Formula & Space group & Method & Result \\
\hline
Lu2CdSe4 & Fd-3m & r²SCAN+rVV10 & conventional cell volume 1521 Å³; number of atoms in the cell 56; volume per atom 27.16 Å³ \\
LaZnPO & P4/nmm & r²SCAN+rVV10 & conventional cell volume 143.0 Å³; number of atoms in the cell 8 \\